Within r2SCAN meta-GGA, MgRu₂Ge₂ (No. 139) is found to have a near-Fermi-level density of states (DOS, window half-width ≈ 0.2 eV) of 0.220 states/eV per atom, an unscreened plasma energy averaged over polarisation directions of 2.503 eV, an intraband plasma energy for polarisation parallel to the basal plane of 2.783 eV, a Drude plasma energy ħω_p along the c axis of 1.819 eV, a direction-averaged resistivity scaling figure of merit (ρ0λ) of 39.02 10⁻¹⁶ Ω m² and a resistivity–mean free path product in the basal plane of 31.12 10⁻¹⁶ Ω m². Hf₂Ir₂Co₂ZnIn (No. 115) was studied in TPSS, where its near-Fermi-level density of states (DOS, window half-width ≈ 0.2 eV) equals 0.329 states/eV per atom, its spin polarization ratio near the Fermi energy equals 74.13 % and its largest local spin magnetic moment μ_spin equals 0.786 μB. FeCo₂Ni (No. 123) was studied in r2SCAN meta-GGA, where its near-Fermi-level density of states (DOS, window half-width ≈ 0.2 eV) equals 0.718 states/eV per atom, its avg. Fermi velocity vF equals 4.263 10⁵ m/s, its spin polarization ratio near the Fermi energy equals -65.59 %, its C11 equals 219.1 GPa, its C12 equals 227.7 GPa and its C13 equals 172.0 GPa. ZrInSb₂ (010) (No. 38) (4.0 Å thick film) was studied in AM05, where its near-Fermi-level density of states (DOS, window half-width ≈ 0.2 eV) equals 0.929 states/eV per atom. Ga₃AlPBi₃ (No. 25) was studied in vdW-DF2, where its near-Fermi-level density of states (DOS, window half-width ≈ 0.2 eV) equals 0.079 states/eV per atom. Within GGA-PBEsol, Hg₂PdCu₃ (No. 164) is found to have a near-Fermi-level density of states (DOS, window half-width ≈ 0.2 eV) of 0.326 states/eV per atom. V₄AuCuC₂ (No. 187) was studied in r2SCAN meta-GGA, where its near-Fermi-level density of states (DOS, window half-width ≈ 0.2 eV) equals 0.679 states/eV per atom. Within HSE06 hybrid DFT, ordered W₀.₅Mo₀.₅O₂ (No. 65) is found to have a near-Fermi-level density of states (DOS, window half-width ≈ 0.2 eV) of 0.245 states/eV per atom. Nb₂Ti₃V₄ (No. 164) (-1% isotropic strain within the (0001) plane) was studied in GGA-PBEsol, where its near-Fermi-level density of states (DOS, window half-width ≈ 0.2 eV) equals 1.359 states/eV per atom, its strain energy per atom equals 1.889 meV per atom and its direction-averaged in-plane stress σip (positive for tension) equals -1.715 GPa. YGa₃ (No. 221) was studied in r2SCAN meta-GGA, where its near-Fermi-level density of states (DOS, window half-width ≈ 0.2 eV) equals 0.384 states/eV per atom, its avg. Fermi velocity vF equals 8.054 10⁵ m/s, its unscreened plasma energy averaged over polarisation directions equals 7.271 eV and its direction-averaged resistivity scaling figure of merit (ρ0λ) equals 9.306 10⁻¹⁶ Ω m². Within GGA-PBEsol, NiAg₆ (No. 139) (remark: doubtful: the average over energy may be far from the value at the Fermi level itself, and can even change the other way) is found to have a near-Fermi-level density of states (DOS, window half-width ≈ 0.2 eV) of 0.440 states/eV per atom. Within HSE06 hybrid DFT, PdSnS₂ (No. 166) (at the lattice parameters of PdSnSe₂) is found to have a near-Fermi-level density of states (DOS, window half-width ≈ 0.2 eV) of 0.627 states/eV per atom and an avg. Fermi velocity vF of 5.961 10⁵ m/s. Within r2SCAN meta-GGA, TaRh₃ (0001) (No. 194) (6.6 Å thick film) is found to have a near-Fermi-level density of states (DOS, window half-width ≈ 0.2 eV) of 1.053 states/eV per atom. Within MS1, Pt₅Al (No. 123) is found to have a near-Fermi-level density of states (DOS, window half-width ≈ 0.2 eV) of 1.081 states/eV per atom. fcc copper ([001] axis strained by +3%, remaining dimensions unchanged) was studied in WC, where its near-Fermi-level density of states (DOS, window half-width ≈ 0.2 eV) equals 0.298 states/eV per atom and its avg. Fermi velocity vF equals 11.07 10⁵ m/s. Within DFT-LDA, Bi-IV (Cmce) (-2.25% biaxial strain in the (010) plane) is found to have a near-Fermi-level density of states (DOS, window half-width ≈ 0.2 eV) of 0.528 states/eV per atom. YCuNiGe2 (I-4m2) was studied in r2SCAN meta-GGA, where its near-Fermi-level density of states (DOS, window half-width ≈ 0.2 eV) equals 0.369 states/eV per atom. TaMnIrNi (No. 47) was studied in r2SCAN meta-GGA, where its near-Fermi-level density of states (DOS, window half-width ≈ 0.2 eV) equals 0.500 states/eV per atom, its avg. Fermi velocity vF equals 4.134 10⁵ m/s, its spin polarization ratio near the Fermi energy equals -74.68 % and its largest local spin magnetic moment μ_spin equals 3.170 μB. Nb₂VMn₃ (No. 123) (+2% isotropic strain within the (110) plane) was studied in r2SCAN meta-GGA, where its near-Fermi-level density of states (DOS, window half-width ≈ 0.2 eV) equals 0.296 states/eV per atom, its strain energy per atom equals 12.37 meV per atom and its direction-averaged in-plane stress σip (positive for tension) equals 7.078 GPa. Mg₃Y₃CuZn₂ (101̄0) (No. 189) (12.8 Å thick film) was studied in r2SCAN+SOC, where its near-Fermi-level density of states (DOS, window half-width ≈ 0.2 eV) equals 0.937 states/eV per atom. The (110) surface of WPtNi (I4mm) (7.7 Å film) was studied in r2SCAN meta-GGA, where its near-Fermi-level density of states (DOS, window half-width ≈ 0.2 eV) equals 0.946 states/eV per atom. SrAg2Si2 (I4/mmm) (-2% biaxial strain in the (001) plane) was studied in r2SCAN+D3(BJ), where its near-Fermi-level density of states (DOS, window half-width ≈ 0.2 eV) equals 0.271 states/eV per atom. Within r2SCAN meta-GGA, ZrNi₂Hg₃ (No. 191) is found to have a near-Fermi-level density of states (DOS, window half-width ≈ 0.2 eV) of 0.714 states/eV per atom. SrMgGaGe₂ (No. 119) was studied in GGA-PBEsol, where its near-Fermi-level density of states (DOS, window half-width ≈ 0.2 eV) equals 0.320 states/eV per atom, its arithmetic mean of the Voigt and Reuss shear moduli equals 21.73 GPa, its Young's modulus (Voigt–Reuss–Hill average) equals 57.23 GPa, its C11 equals 87.18 GPa, its C12 equals 30.16 GPa and its C13 equals 37.88 GPa.